DFT-PBEsol gives Sc4Ga2O (space group I4/mmm) a cell volume (14 atoms) of 251.9 Å³ and a volume per atom of 17.99 Å³.

DFT-PBEsol gives Li₂AuGa (space group F-43m) a unit cell volume of 231.1 Å³ and a number of formula units Z of 4.

PET-MAD-S 1.6 (machine-learned potential) predicts that CuAu-ordered GaAlN₂ (space group P-4m2) has a unit-cell volume of 43.62 Å³ and a number of formula units Z of 1.

DFT-PBE predicts that tellurium tetraiodide (TeI₄) (space group I4₁/amd) has a unit cell volume of 4093 Å³ and a number of atoms in the cell of 80.

r2SCAN+rVV10 predicts that Pd₂Au₂MoTe₅ (space group P1) has a conventional cell volume (80 atoms) of 1862 Å³ and a volume per atom of 23.28 Å³.

B1WC predicts that beryllium fluoride (BeF₂) (space group I-42d) has a unit-cell volume of 160.2 Å³, a number of formula units Z of 4 and a volume per atom of 13.35 Å³.

SevenNet-l3i5 (machine-learned potential) predicts that Cd₄SnS₃Te₂ (space group I4mm) (remark: doubtful: it relaxed to a cell whose proportions differ from the given one's by over 8%) has a volume of the conventional unit cell (20 atoms) of 516.7 Å³ and a volume per atom of 25.84 Å³.

PET-MAD-S 1.6 (machine-learned potential) gives GaY₂BSb₄ (space group Pm) a cell volume (8 atoms) of 218.4 Å³.

DFT-r2SCAN predicts that LaCuZnP₂ (space group P3m1) has a unit cell volume of 96.70 Å³ and a number of formula units Z of 1.

DFT-r2SCAN gives dichromium carbide (Cr₂C) (space group Fddd) a cell volume V of 422.3 Å³, a number of atoms in the cell of 48 and a volume per atom of 8.799 Å³.

revTPSS gives orthorhombic germanium monosulfide a volume of the unit cell of 149.3 Å³ and a number of atoms in the cell of 8.

DFT-PBEsol gives RhCo (space group P6₃/mmc) a volume of the conventional unit cell (Z = 2) of 49.02 Å³.

DFT-HSE06 predicts that Li2CaPbF6 (space group Fm-3m) has a volume of the conventional unit cell of 443.2 Å³, a number of formula units Z of 4 and a volume per atom of 11.08 Å³.

DFT (LDA) predicts that Ga₂AlAs₃ (space group Imm2) has a unit cell volume of 267.0 Å³, a number of formula units Z of 2 and a volume per atom of 22.25 Å³.

DFT-PBEsol gives SrPtZnGa (space group R3m) a unit cell volume (hexagonal axes, Z = 3) of 267.0 Å³ and a volume per atom of 22.25 Å³.

PET-OMAD-S (machine-learned potential) predicts that CrB-type vanadium monoboride has a unit cell volume of 70.89 Å³ and a number of atoms in the cell of 8.

DFT-PBE predicts that Sc₂AlN₃ (space group C2/m) has a unit cell volume of 252.7 Å³ and a number of atoms in the cell of 24.

DFT-PBE gives strontium titanate (SrTiO₃) (space group P6₃/mmc) a unit cell volume (Z = 6) of 380.0 Å³ and a volume per atom of 12.67 Å³.

SevenNet-0 (machine-learned potential) predicts that PuGe₃ (space group P4/mmm) has a cell volume V (Z = 1) of 71.56 Å³.

OFR2 predicts that SrLa₂AlC (space group P4/mmm) has a cell volume V (Z = 1) of 141.0 Å³.

DFT-PBEsol predicts that NbMo₂ (space group Fmmm) has a volume of the conventional unit cell of 191.5 Å³, a number of formula units Z of 4 and a volume per atom of 15.96 Å³.

HSE06+D3 predicts that LuAlTe₃ (space group Cmc2₁) has a conventional cell volume of 627.2 Å³ and a number of formula units Z of 4.

DFT-PBEsol gives Au₃Mg₄ (space group Fmmm) a cell volume V (28 atoms) of 510.9 Å³.

optB88-vdW gives 2H-WSSe (space group P63mc) a cell volume (6 atoms) of 118.7 Å³.

PET-OMat-S+D3(BJ) (machine-learned potential) gives Cu₂AlGaO₄ (space group P-3m1) a unit-cell volume of 84.15 Å³ and a number of formula units Z of 1.

MS0 predicts that Y₃CuGa₂Al₃ (space group P-62m) has a conventional cell volume of 178.0 Å³ and a number of atoms in the cell of 9.

rVV10 gives C15 LaPt₂ a unit cell volume (24 atoms) of 502.8 Å³ and a volume per atom of 20.95 Å³.

PET-OMat-S (machine-learned potential) gives TaCr₈ (space group I4/mmm) a conventional cell volume (18 atoms) of 222.1 Å³.

PBE+D3(BJ) gives TiPtS₂Se₂ (space group Pm) a cell volume V (Z = 1) of 116.5 Å³.

PET-OMat-S (machine-learned potential) gives CrAg3Se4 (space group P-43m) a conventional cell volume (Z = 1) of 244.5 Å³.

DFT-r2SCAN gives pyrite-type lead dioxide a conventional cell volume of 154.6 Å³ and a number of atoms in the cell of 12.

vdW-DF2 gives CoRu₂Ni₃Si₆ (space group P4mm) a volume of the unit cell of 157.8 Å³ and a number of atoms in the cell of 12.